Within LDA, rhombohedral Mg₄CdTe₅ (space group R3m, no. 160) is found to have a unit-cell volume (hexagonal axes) of 995.3 Å³ and a number of formula units Z of 3.
Sr2As (space group I4/mmm) was studied in PBEsol, where its conventional cell volume (Z = 4) equals 378.7 Å³.
Within r2SCAN+rVV10, orthorhombic Tl₃BiTeS₂ (space group P2₁2₁2₁, no. 19) is found to have a cell volume of 847.8 Å³ and a number of formula units Z of 4.
Within r2SCAN+D4, orthorhombic BiI₂Br (space group Pnma, no. 62) is found to have a unit cell volume of 668.3 Å³, a number of atoms in the cell of 16 and a volume per atom of 41.77 Å³.
Within r2SCAN, trigonal AgZr₆P₃S₆ (space group P3̄1m, no. 162) is found to have a unit cell volume (Z = 1) of 339.0 Å³ and a volume per atom of 21.19 Å³.
Within r2SCAN, hexagonal YHf₂TiN₄ (space group P6₃/mmc, no. 194) is found to have a unit-cell volume of 188.3 Å³ and a number of atoms in the cell of 16.
Within PBEsol, rhombohedral Tl₄As₃ (space group R3̄m, no. 166) is found to have a cell volume V (hexagonal axes) of 533.8 Å³, a number of formula units Z of 3 and a volume per atom of 25.42 Å³.
Within SCAN, orthorhombic SiGeO₄ (space group Cmmm, no. 65) is found to have a unit cell volume (12 atoms) of 102.3 Å³ and a volume per atom of 8.529 Å³.
tetragonal GdPtSi (space group I4₁md, no. 109) was studied in r2SCAN, where its unit-cell volume (12 atoms) equals 244.8 Å³.
Within r2SCAN, cubic Rb₇NaSi₈ (space group Pa3̄, no. 205) is found to have a cell volume V of 2234 Å³ and a number of formula units Z of 4.
Within r2SCAN, orthorhombic AcFe₅P₃ (space group Cmcm, no. 63) is found to have a unit-cell volume of 536.4 Å³ and a number of formula units Z of 4.
Within r2SCAN, monoclinic Sr₃Ag₂Ga₄ (space group C2/m, no. 12) is found to have a unit cell volume (Z = 2) of 457.0 Å³.
trigonal In₆P₄AsSb (space group P3m1, no. 156) was studied in PBEsol, where its unit cell volume (Z = 1) equals 325.5 Å³ and its volume per atom equals 27.12 Å³.
tetragonal Ag₂MgGeO₄ (space group I4̄, no. 82) was studied in r2SCAN+rVV10, where its volume of the unit cell (16 atoms) equals 216.8 Å³ and its volume per atom equals 13.55 Å³.
rhombohedral PbCdS₂ (space group R3̄m, no. 166) was studied in SevenNet-l3i5 (machine-learned potential), where its unit cell volume (hexagonal axes, Z = 3) equals 285.7 Å³ and its volume per atom equals 23.80 Å³.
Within r2SCAN+rVV10, tetragonal PdGaS₃ (space group P4₂/m, no. 84) is found to have a volume of the conventional unit cell of 916.4 Å³, a number of atoms in the cell of 40 and a volume per atom of 22.91 Å³.